{"compound": "La3Mg2", "space_group": "I4/mmm", "method": "optB86b-vdW", "unit cell volume (Z = 2) [Å³]": 313.7, "volume per atom [Å³]": 31.37}
{"compound": "rutile-type cupric fluoride", "space_group": "P4₂/mnm, No. 136", "method": "DFT (PBEsol)", "unit cell volume [Å³]": 67.94, "number of formula units Z": 2}
{"compound": "cubic Laves phase CaAl₂", "method": "WC", "unit cell volume [Å³]": 501.2, "number of formula units Z": 8, "volume per atom [Å³]": 20.88}
{"compound": "MnFe₂Ni₃", "space_group": "P2/m, No. 10", "method": "DFT (PBEsol)", "unit cell volume [Å³]": 64.65, "number of formula units Z": 1}
{"compound": "Bi2O2Se", "space_group": "Fmmm", "method": "r2SCAN meta-GGA", "unit cell volume (20 atoms) [Å³]": 372.4}
{"compound": "FeNi2Pd2Cu3", "space_group": "P4mm", "method": "PET-OMat-S (machine-learned potential)", "unit cell volume (Z = 1) [Å³]": 100.0, "volume per atom [Å³]": 12.50}
{"compound": "Mg₆Ti₂NbPb₃", "space_group": "C2/m, No. 12", "method": "DFT-LDA", "unit cell volume (24 atoms) [Å³]": 471.7}
{"compound": "ordered Cd₀.₈Zn₀.₂O", "space_group": "R3m, No. 160", "method": "HSE06 hybrid DFT", "unit cell volume (hexagonal axes) [Å³]": 462.3, "number of atoms in the cell": 30}
{"compound": "Ta3S5", "space_group": "P1", "method": "r2SCAN meta-GGA", "unit cell volume (16 atoms) [Å³]": 290.2}
{"compound": "YMn₂GeC", "space_group": "Cmcm, No. 63", "method": "PET-OMat-S (machine-learned potential)", "unit cell volume (20 atoms) [Å³]": 286.0, "volume per atom [Å³]": 14.30}
{"compound": "SrPd₂P₂", "space_group": "I4/mmm, No. 139", "method": "PET-OMAD-S (machine-learned potential)", "unit cell volume (10 atoms) [Å³]": 171.5}
{"compound": "Hg₂CaGe", "space_group": "Fm-3m, No. 225", "method": "rev-vdW-DF2", "unit cell volume (16 atoms) [Å³]": 370.8}
{"compound": "CdZn3TeSe3", "space_group": "Pm", "method": "DFT (PBEsol)", "unit cell volume [Å³]": 200.3, "number of formula units Z": 1, "volume per atom [Å³]": 25.03}
{"compound": "Sr₂SnTiO₆", "space_group": "I4/m, No. 87", "method": "r2SCAN meta-GGA", "unit cell volume [Å³]": 252.9, "number of atoms in the cell": 20}
{"compound": "Fe₅AsS₄", "space_group": "P4/n, No. 85", "method": "r2SCAN+rVV10", "unit cell volume (Z = 2) [Å³]": 372.2}
{"compound": "Zr₅Sn₃", "space_group": "P6₃/mcm, No. 193", "method": "vdW-DF-cx", "unit cell volume (Z = 2) [Å³]": 354.7, "volume per atom [Å³]": 22.17}
{"compound": "Mn2CoGa", "space_group": "F-43m", "method": "SevenNet-l3i5 (machine-learned potential)", "unit cell volume (16 atoms) [Å³]": 199.2, "volume per atom [Å³]": 12.45}
{"compound": "CrMnCo₄Al₂", "space_group": "R-3m, No. 166", "method": "PET-OMat-S (machine-learned potential)", "unit cell volume (hexagonal axes) [Å³]": 278.1, "number of formula units Z": 3, "volume per atom [Å³]": 11.59}
{"compound": "PaNiC2", "space_group": "P4/nmm", "method": "r2SCAN meta-GGA", "unit cell volume (Z = 2) [Å³]": 92.88}
{"compound": "Ta₄AlC₂As", "space_group": "P-6m2, No. 187", "method": "SOGGA", "unit cell volume [Å³]": 112.0, "number of formula units Z": 1}
{"compound": "MgHfTiO₅", "space_group": "Amm2, No. 38", "method": "DFT (PBEsol)", "unit cell volume (32 atoms) [Å³]": 390.8, "volume per atom [Å³]": 12.21}
{"compound": "beta-titanium", "method": "rSCAN", "unit cell volume (2 atoms) [Å³]": 34.17}
{"compound": "Nb₂WAlC₂", "space_group": "P6₃mc, No. 186", "method": "DFT (PBEsol)", "unit cell volume [Å³]": 153.8, "number of atoms in the cell": 12}
{"compound": "Tl₄Np₃PuTe₈", "space_group": "R-3m, No. 166", "method": "r2SCAN+rVV10", "unit cell volume (hexagonal axes, Z = 3) [Å³]": 1715}
{"compound": "CsCu3O4", "space_group": "P4/mmm", "method": "r2SCAN+rVV10", "unit cell volume (Z = 1) [Å³]": 139.7}
{"compound": "TaNb₅W₄Mo₂", "space_group": "I4mm, No. 107", "method": "r2SCAN meta-GGA", "unit cell volume (Z = 2) [Å³]": 402.5}
{"compound": "Au₄Al₃", "space_group": "I4/mmm, No. 139", "method": "PET-OMat-S (machine-learned potential)", "unit cell volume (14 atoms) [Å³]": 236.9}
{"compound": "HfPdCuSn₂", "space_group": "I-4m2, No. 119", "method": "HSE12s+SOC", "unit cell volume [Å³]": 193.1, "number of atoms in the cell": 10}
{"compound": "Zr2Co2Ga", "space_group": "C2/m", "method": "PET-OMat-S (machine-learned potential)", "unit cell volume [Å³]": 159.6, "number of formula units Z": 2}
{"compound": "Li₈Cu", "space_group": "I4/mmm, No. 139", "method": "AM05", "unit cell volume (18 atoms) [Å³]": 311.2}
{"compound": "Fe₃O₄ (ferroferric oxide)", "space_group": "F-43m, No. 216", "method": "PET-OMat-S (machine-learned potential)", "unit cell volume (56 atoms) [Å³]": 629.1}
{"compound": "Al₂Ge₂O₇", "space_group": "P4₃2₁2, No. 96", "method": "MACE-MPA-0 (machine-learned potential)", "unit cell volume (44 atoms) [Å³]": 487.7, "volume per atom [Å³]": 11.08}